{"formula": "ScNb2Si", "sg": "P4/mmm", "case": "on the lattice of ScNb2Al", "xc": "optB88-vdW", "remark": "doubtful", "average vF [10⁵ m/s]": 2.926}